DFT results

PbF4(001)/PbZrO3(001)
functional: r2SCAN+rVV10
work of separation: 1.19 J/m²
shortest distance across: 2.08 Å

MgFe2Pd8 (space group C2/m)
functional: r2SCAN
nearest neighbours (Fe–Pd): 2.59 Å
nearest neighbours (Mg–Pd): 2.67 Å

MgTaMn4 (space group F-43m)
functional: r2SCAN
interband ε2 (0.5 eV): 73
interband ε2 (0.75 eV): 64
interband ε2 (1 eV): 56
interband ε2 (1.25 eV): 48
interband ε2 (1.5 eV): 40
interband ε2 (2 eV): 29

SrNiPdIn5 (space group Imm2)
functional: r2SCAN
field gradient Vzz (Sr): 4.44 ×10²¹ V/m²
field gradient's asymmetry (Sr): 0.01
quadrupole coupling size (Sr): 32.7 MHz
highest NQR line (Sr): 5.46 MHz
field gradient Vzz (Ni): -0.64 ×10²¹ V/m²
field gradient's asymmetry (Ni): 0.78

(110)-oriented FeSi64 surface (space group P-43m), top layer 16 Si, then FeSi16, from the bulk band edges
functional: r2SCAN
surface ionization energy: 5.05 eV

Cs2YScSe4 (space group P-3m1)
functional: r2SCAN+rVV10
field gradient Vzz (Cs): -16.9 ×10²¹ V/m²
field gradient's asymmetry (Cs): 0.00
quadrupole coupling size (Cs): 1.40 MHz
highest NQR line (Cs): 0.301 MHz
field gradient Vzz (Y): 0.51 ×10²¹ V/m²
field gradient's asymmetry (Y): 0.00

Nd3TaO7 (space group C2221)
functional: r2SCAN
elastic constant (C44): 103 GPa
elastic constant (C55): 80.3 GPa
elastic constant (C66): 72.8 GPa

a-Si35.6O50.9N13.5
functional: r2SCAN+rVV10
remark: a learned potential made the glass
harmonic heat capacity (500 K): 0.967 J/(g K)
harmonic heat capacity (600 K): 1.03 J/(g K)